First-principles data

When orthorhombic Ba3Ti2SnO9 (Cmmm) is calculated with PBEsol+U, the cell volume V is 398.2 Å³ and the number of atoms in the cell is 30.
When Nb15In (Pm-3m) is calculated with r2SCAN meta-GGA, the unit cell volume is 291.1 Å³ and the number of formula units Z is 1.
We ran GFN1-xTB (tight binding) on orthorhombic Al6P5As (Pmm2) and found that its volume of the unit cell (Z = 1) is 257.2 Å³ and its volume per atom is 21.43 Å³.
When rhombohedral BiSbSeTe2 (R3m) is calculated with PBE+D3(BJ), the conventional cell volume (hexagonal axes, 15 atoms) is 457.8 Å³.
When rhombohedral TaMo3O8 (R-3) is calculated with DFT (PBEsol), the volume of the unit cell (hexagonal axes, Z = 3) is 374.0 Å³.
We ran DFT (PBEsol) on AgCuIn (P3m1) and found that its volume of the conventional unit cell (3 atoms) is 49.62 Å³.
We ran r2SCAN+rVV10 on orthorhombic HgTl3Bi (Imm2) and found that its volume of the unit cell (Z = 2) is 291.1 Å³.
When trigonal TmCuS2 (P3m1) is calculated with r2SCAN meta-GGA, the volume of the unit cell is 78.32 Å³ and the number of formula units Z is 1.
When monoclinic Sc2AlN (C2/c) is calculated with r2SCAN meta-GGA, the unit cell volume is 772.8 Å³ and the number of atoms in the cell is 48.
We ran r2SCAN meta-GGA on monoclinic Sc2In2Al3N7 (Cm) and found that its unit-cell volume is 295.8 Å³ and its number of formula units Z is 2.
We ran r2SCAN meta-GGA on trigonal GaAl5N3P3 (P3m1) and found that its cell volume (Z = 1) is 179.1 Å³ and its volume per atom is 14.92 Å³.
When HfPtSSe3 (Pm) is calculated with MACE-MPA-0+D3(BJ) (machine-learned potential), the conventional cell volume is 130.2 Å³ and the number of atoms in the cell is 6.
When Mn3Pt (Pm-3m) is calculated with DFT (PBEsol), the cell volume V (4 atoms) is 46.35 Å³.
When monoclinic La(OH)3·H2O (Pm) is calculated with r2SCAN+rVV10, the unit cell volume is 181.2 Å³ and the number of atoms in the cell is 20.
When monoclinic TiAs2O7 (C2/c) is calculated with r2SCAN meta-GGA, the unit-cell volume (40 atoms) is 505.2 Å³.
When Sr2Ni4Mg3Zn3 (Cmmm) is calculated with AM05, the volume of the conventional unit cell is 429.2 Å³ and the number of atoms in the cell is 24.
We ran PBE+D3 on monoclinic MgZnCdO3 (Cm) and found that its cell volume is 324.4 Å³ and its number of atoms in the cell is 24.
When tetragonal RhPt5 (P4/mmm) is calculated with optB88-vdW, the cell volume (Z = 1) is 92.83 Å³ and the volume per atom is 15.47 Å³.
When cubic Cd3MnSe4 (P-43m) is calculated with r2SCAN+rVV10, the volume of the unit cell is 219.8 Å³ and the number of formula units Z is 1.
When rhombohedral Ti2V2C3 (R-3m) is calculated with HSE06 hybrid DFT, the conventional cell volume (hexagonal axes) is 219.1 Å³ and the number of atoms in the cell is 21.
When tetragonal HfCoNiSi2 (I-4m2) is calculated with DFT (PBE), the volume of the unit cell (Z = 2) is 135.6 Å³.
We ran r2SCAN meta-GGA on orthorhombic LiAlH4 (Pnc2) and found that its unit cell volume is 100.4 Å³ and its number of formula units Z is 2.
We ran r2SCANh on rhombohedral Ba2Pb2Ti3GeO12 (R3m) and found that its conventional cell volume (hexagonal axes) is 741.0 Å³ and its number of formula units Z is 3.
We ran r2SCAN meta-GGA on tetragonal LuIr4B4 (P42/nmc) and found that its unit cell volume (18 atoms) is 212.4 Å³.